At the HSE level, FrMnAs [No. 129] shows a total magnetic moment per atom of 0.00 μB/atom.

At the r²SCAN level, K3NaRh2O6 [No. 12] shows a total magnetic moment per atom of 0.00 μB/atom.